Computed values

r2SCAN+rVV10 gives Yb(OH)2Cl in No. 11 a dE_g/dP of 39.7 meV/GPa, a calculated band-gap deformation potential dE_g/d ln V of -2.33 eV, a calculated V(∂E_g^dir/∂V) of -2.41 eV, a logarithmic derivative of the magnetic moment with respect to volume of -0.01 and a bulk modulus of 58.7 GPa.
r2SCAN+rVV10 gives SrSnTeSe in No. 25 a dE_g/dP of -56.3 meV/GPa, a calculated band-gap deformation potential dE_g/d ln V of 2.00 eV, a calculated V(∂E_g^dir/∂V) of 2.04 eV and a bulk modulus of 35.4 GPa.
DFT (r2SCAN) predicts that gold(III) oxide chloride in No. 148 has a dE_g/dP of 45.9 meV/GPa, a calculated band-gap deformation potential dE_g/d ln V of -2.47 eV, a calculated V(∂E_g^dir/∂V) of -2.72 eV and a bulk modulus of 53.8 GPa.
r2SCAN+U predicts that Mg3Mn2O8 in No. 64 has a dE_g/dP of 14.4 meV/GPa, a calculated band-gap deformation potential dE_g/d ln V of -1.75 eV, a calculated V(∂E_g^dir/∂V) of -1.71 eV, a logarithmic derivative of the magnetic moment with respect to volume of 0.16 and a bulk modulus of 121 GPa.